Q: What does r²SCAN give for AlB2-type vanadium diboride?
A: The calculated density is 5.18 g/cm3, the E<sub>coh</sub> per atom is 6.46 eV per atom and the DOS at the Fermi level is 0.394 per eV per atom.
When it is measured, the density is 5.1 g/cm³ (AlB2 type, X-ray density) and the cohesive energy is 438.2 kcal/mol (derived from the formation enthalpy).

Task: estimate the GGA-PBE result for CoSbAs in P2<sub>1</sub>/c.
Answer: calculated density 7.89 g/cm3, energy relative to competing phases -21 meV atom⁻¹, E<sub>coh</sub> per atom 3.83 eV per atom and DOS at the Fermi level 0.03 per eV per atom

Q: What does r2SCAN+D4 give for SbTe<sub>5</sub>SI<sub>3</sub> in P2<sub>1</sub>/m?
A: The calculated density is 5.25 g/cm3 and the DOS at the Fermi level is 0.254 per eV per atom.

Task: estimate the r²SCAN result for lithium hexafluoroaurate in P-31c.
Answer: calculated density 5.48 g/cm3, energy relative to competing phases 7 meV atom⁻¹ and E<sub>coh</sub> per atom 2.91 eV per atom

Task: estimate the r²SCAN result for Co<sub>2</sub>Ni<sub>2</sub>As<sub>3</sub>Te<sub>2</sub> in R3m.
Answer: calculated density 7.53 g/cm3, E<sub>coh</sub> per atom 3.76 eV per atom and DOS at the Fermi level 0.58 per eV per atom

Task: estimate the r2SCAN+rVV10 result for HgAl2Se4 in Fd-3m.
Answer: calculated density 5.94 g/cm3 and E<sub>coh</sub> per atom 3.50 eV per atom
Experiment gives it a density of 6.06 g/cm³ (spinel, metastable high-pressure phase, X-ray density).

Q: What does GGA-PBEsol give for ScAl2GaN4 in R-3m?
A: The calculated density is 5.010 g/cm3, the mean NN distance is 2.082 Å, the a-axis lattice constant is 2.979 Å, the cell parameter along the c axis is 29.06 Å and the ⟨d<sub>NN</sub>⟩ (Al site, 6-fold coordination) is 2.062 Å.

Q: What does r2SCAN+U give for Na<sub>2</sub>LiCrF<sub>6</sub> in Fm-3m?
A: The calculated density is 3.21 g/cm3.